compound & space group & functional & result \\
\hline
Ti2Pd6Au intermetallic & C2/m & r2SCAN & mean Bader charge on titanium atoms 1.58 e; mean Bader charge on palladium atoms -0.42 e; mean Bader charge on gold atoms -0.61 e \\
La2Zn2Al3 intermetallic & C2/m & r2SCAN & mean Bader charge on lanthanum atoms 1.25 e; mean Bader charge on zinc atoms -0.99 e; mean Bader charge on aluminum atoms -0.17 e \\
Hf2Ir3Zn2 intermetallic & C2/m & r2SCAN & mean Bader charge on hafnium atoms 1.82 e; mean Bader charge on iridium atoms -1.36 e; mean Bader charge on zinc atoms 0.22 e \\
Zr2Fe intermetallic & I4/mcm & r2SCAN & mean Bader charge on zirconium atoms 0.73 e; mean Bader charge on iron atoms -1.46 e \\
AgCu2F5 & P21/m & r²SCAN+U & mean Bader charge on silver atoms 0.82 e; mean Bader charge on copper atoms 1.42 e; mean Bader charge on fluorine atoms -0.73 e \\
Ca2MnNi3Ge4 (calcium manganese nickel germanide) & P-4m2 & r2SCAN & mean Bader charge on calcium atoms 1.39 e; mean Bader charge on manganese atoms 0.51 e; mean Bader charge on nickel atoms -0.46 e; mean Bader charge on germanium atoms -0.48 e \\
NbMnAu2 & P4/mmm & r2SCAN & mean Bader charge on niobium atoms 1.01 e; mean Bader charge on manganese atoms 0.85 e; mean Bader charge on gold atoms -0.93 e \\
Zr4Ti2Sn3C3 (zirconium titanium tin carbide) & C2/c & r2SCAN & mean Bader charge on zirconium atoms 1.61 e; mean Bader charge on titanium atoms 1.49 e; mean Bader charge on tin atoms -0.97 e; mean Bader charge on carbon atoms -2.18 e \\
Ca2RhCu3Ge4 (calcium rhodium copper germanide) & P-4m2 & r2SCAN & mean Bader charge on calcium atoms 1.41 e; mean Bader charge on rhodium atoms -0.73 e; mean Bader charge on copper atoms -0.27 e; mean Bader charge on germanium atoms -0.32 e \\
Cs2K3TlF6 (cesium potassium thallium fluoride) & C2/m & r2SCAN & mean Bader charge on cesium atoms 0.88 e; mean Bader charge on potassium atoms 0.88 e; mean Bader charge on thallium atoms 0.81 e; mean Bader charge on fluorine atoms -0.87 e \\
Ta4InC2As & P-6m2 & r2SCAN & mean Bader charge on tantalum atoms 1.45 e; mean Bader charge on indium atoms -0.55 e; mean Bader charge on carbon atoms -2.03 e; mean Bader charge on arsenic atoms -1.20 e \\
C9H6N2O & P-1 & r²SCAN+rVV10 & mean Bader charge on carbon atoms 0.34 e; mean Bader charge on hydrogen atoms 0.11 e; mean Bader charge on oxygen atoms -1.14 e; mean Bader charge on nitrogen atoms -1.29 e \\